Computed values

Task: estimate the a dielectric-dependent hybrid with spin–orbit coupling result for the BaZr0.25Sn0.75O3–SrSnO3 heterointerface, pseudomorphic on BaZr0.25Sn0.75O3(001) (remark: this method failed a lab check: barrier for electrons).
Answer: electron barrier from the first layer into the second -0.884 eV

Q: What does rVV10 give for a 2D slab of monoclinic MnV2S6 (C2/m) (thickness of 2 layers) (remark: doubtful)?
A: The cleavage energy is 0.48 J/m².

Q: What does HSE06 with spin–orbit coupling give for positive charge carriers (holes) in triclinic BaH2SiP4O14 (P-1) (remark: The holes are so heavy that they may hop rather than move in bands, which the calculation assumes)?
A: The Seebeck coefficient at 300 K (doping 1e+18 per cm³) is 764 μV/K, the Seebeck coefficient at 300 K (doping 1e+19 per cm³) is 565 μV/K, the Seebeck coefficient at 300 K (doping 1e+20 per cm³) is 366 μV/K and the Seebeck coefficient at 300 K (doping 1e+21 per cm³) is 165 μV/K.

Task: estimate the HSE12 result for rhombohedral gold(III) fluoride (R-3m).
Answer: calculated band gap 0.00 eV